According to LDA, rhombohedral InS in R3̄m, no. 166 ([112̄0], [0001] shear strain component = +3%) has a minimum optical phonon frequency ω_min at the Γ point (imaginary modes negative) of 45.63 1/cm. At the r2SCAN+U level, orthorhombic V₂TaMnO₈ in Cmmm, no. 65 shows a site-averaged Mn spin moment (incl. induced contributions) of 4 μB and a site-averaged V spin moment (incl. induced contributions) of 1 μB. At the r2SCAN level, monoclinic RhSr₄Sb in C2/c, no. 15 shows a total spin magnetization with SOC of 0.15 μB per formula unit. According to PBEsol, monoclinic Ga₂PtRh₃ in P2/m, no. 10 (biaxially strained by +2% in the (001) plane) has a minimum optical phonon frequency ω_min at the Γ point (imaginary modes negative) of 67.22 1/cm.